- Li2Ni3I2O12 (R-3): DFT (r2SCAN) unit cell volume (hexagonal axes, Z = 3) 555.2 Å³